Calculated properties

When valence-band holes in tetragonal Cd₂TeS in I4̄2d, No. 122 is calculated with r2SCAN + spin-orbit coupling, the max. power factor/τ (Seebeck magnitude ≥ 100 μV/K, T = 300 K) is 6.2 ×10¹⁰ W/(m K² s). We ran HSE on Rb2PaSnSe4 in P2/m and found that its calculated minimum direct energy gap is 1.82 eV. When glassy Ge₈Te₄₀Se₅₂ is calculated with r2SCAN+rVV10 (remark: a learned potential made the glass), the constant-volume specific heat (harmonic approximation, 100 K) is 0.196 J/(g K), the constant-volume specific heat (harmonic approximation, 150 K) is 0.223 J/(g K), the constant-volume specific heat (harmonic approximation, 200 K) is 0.235 J/(g K), the constant-volume specific heat (harmonic approximation, 250 K) is 0.242 J/(g K), the constant-volume specific heat (harmonic approximation, 300 K) is 0.246 J/(g K) and the constant-volume specific heat (harmonic approximation, 400 K) is 0.249 J/(g K). When trigonal CaMg₂PAs in P3m1, No. 156 is calculated with vdW-DF3-opt1, the minimum optical phonon frequency ω_min at the Γ point (imaginary modes negative) is 134.7 1/cm.